Within MACE-MPA-0 (machine-learned potential), Sc2BiAlO6 (R3) is found to have a cell volume V (hexagonal axes, Z = 3) of 368.0 Å³. Within DFT (LDA), ZrTiGe (R3m) is found to have a conventional cell volume (hexagonal axes) of 172.7 Å³, a number of atoms in the cell of 9 and a volume per atom of 19.19 Å³. Within hybrid DFT (HSE06), Hg3SeS2 (Cc) is found to have a unit cell volume of 650.2 Å³ and a number of formula units Z of 4. Within SevenNet-l3i5 (machine-learned potential), TaWC2 (R-3m) is found to have a unit cell volume (hexagonal axes) of 130.8 Å³ and a number of atoms in the cell of 12.